Calculated properties

r²SCAN predicts that Mn2FeGe5 (P-4n2) (at 300 K) has a median MFP of heat-carrying phonons of 15 nm, a median group velocity v_g of the heat carriers of 2.5 km/s and a median lifetime of the phonons responsible for heat conduction of 5.4 ps.

r²SCAN predicts that YZnSn₂ (P4/nmm, tetragonal) has a percentage lattice strain Δa/a at 1% volume dilatation of 0.27 and a percent expansion of the c axis for 1% volume expansion of 0.46.

r²SCAN+rVV10 gives a randomly mixed alloy of W(S₀.₆₂₈O₀.₃₇₂)₂ (R3m, rhombohedral) a mean nearest-neighbour W–S distance of 2.40 Å and a mean nearest-neighbour W–O distance of 2.06 Å.

r²SCAN with spin–orbit coupling predicts that n-type conduction in AsPO₄ (Pnma, orthorhombic) has a Seebeck coefficient α for a doping density of 1e+18/cm³ at 600 K of -726 uV/K, a Seebeck coefficient α for a doping density of 1e+19/cm³ at 600 K of -528 uV/K, a Seebeck coefficient α for a doping density of 1e+20/cm³ at 600 K of -330 uV/K and a Seebeck coefficient α for a doping density of 1e+21/cm³ at 600 K of -142 uV/K.

r²SCAN+D3 predicts that 1T-titanium(IV) telluride (P3̄m1, trigonal) has a formation energy per atom of -0.8 eV atom⁻¹. Experimentally, it has a formation enthalpy of -50.9 kcal/mol.

r²SCAN gives a random alloy of Mo1.5Cr0.5B (I4/mcm) (remark: The cell didn't keep the structure that is given, since the atoms of one kind of site moved 0.13 Å together, so its values are those of a distorted form) an atomic volume of 11 Å^3/atom.

MACE-MPA-0 (machine-learned potential) gives Zn₃Ru (P6₃/mmc, hexagonal) a lowest q = 0 optical phonon frequency ν_opt (minus sign if imaginary) of 90.87 cm-1.

r²SCAN+rVV10 predicts that the (101) facet of LiSrSb (Pnma, orthorhombic) (outermost layer Sb, subsurface 2 Sr) has a change in distance of the outermost Sb atoms from the slab midplane on relaxation of -0.15 Å.

GGA-PBEsol predicts that ZrCo₆Pt₄Si₂ (P6̄m2, hexagonal) has an electronic density of states near the Fermi level (within about 0.4 eV) of 1.185 states/eV per atom, a spin polarization near E_F of -39.23 % and a highest spin moment of any atom of 1.269 μB.

r²SCAN gives Nb₆TaMo (Cmcm, orthorhombic) an atomic volume of 18 Å^3/atom.

r²SCAN gives SmPd2As2 (I4/mmm) a worst-axis ρ_0λ of 21.5 ×10⁻¹⁶ Ω m².

HSE predicts that the Cu vacancy (V_Cu) in CuInZrSe₃ (Cmcm, orthorhombic) has a charge-state transition level (0/-) referenced to the VBM of 0.00 eV and a charge-state transition level (0/-) under the CBM of 0.79 eV.